Crystal & Symmetry & Method & Result \\
\hline
KHf2Cl6 & P-31m & r2SCAN & volume of the conventional unit cell (9 atoms) 248.8 Å³ \\
AlRh4Fe3 & Pmmm & r2SCAN & volume of the conventional unit cell 106.7 Å³; number of atoms in the cell 8; volume per atom 13.34 Å³ \\
ZnAg5Pd6 & Cmmm & r2SCAN & volume of the conventional unit cell (24 atoms) 377.5 Å³ \\
GeSi13 & Cm & PBEsol & volume of the conventional unit cell 566.5 Å³; number of formula units Z 2 \\
Sn2NiTe3 & Cm & r2SCAN+rVV10 & volume of the conventional unit cell 2998 Å³; number of atoms in the cell 108 \\
NbWO5 & C2/c & r2SCAN & volume of the conventional unit cell 339.4 Å³; number of atoms in the cell 28 \\
BiCu4Ag2AsSe8 & Amm2 & HISS & volume of the conventional unit cell 763.3 Å³; number of atoms in the cell 32 \\
Ba2S3 & Cmc21 & r2SCAN & volume of the conventional unit cell 598.8 Å³; number of formula units Z 4 \\
RhV2 & C2/m & r2SCAN & volume of the conventional unit cell (Z = 4) 160.6 Å³; volume per atom 13.38 Å³ \\
In5ScB2N8 & P3m1 & r2SCAN & volume of the conventional unit cell 212.6 Å³; number of formula units Z 1 \\
SrPd2As2 & P4/nmm & optB88-vdW & volume of the conventional unit cell (Z = 2) 208.4 Å³; volume per atom 20.84 Å³ \\
Ni4Cu2Pt & P-1 & EAM (force field) & volume of the conventional unit cell (Z = 1) 79.22 Å³; volume per atom 11.32 Å³ \\
BiLi2SbF12 & P-1 & PET-MAD-S 1.6 (machine-learned potential) & volume of the conventional unit cell (16 atoms) 207.0 Å³ \\
HfTaZn2 & P4/mmm & PET-OMat-S (machine-learned potential) & volume of the conventional unit cell 68.20 Å³; number of formula units Z 1 \\
AlPtSc & Pnma & PBEsol & volume of the conventional unit cell (12 atoms) 206.0 Å³ \\
FeTlO2 & P21 & r2SCAN+rVV10 & volume of the conventional unit cell 408.2 Å³; number of formula units Z 6 \\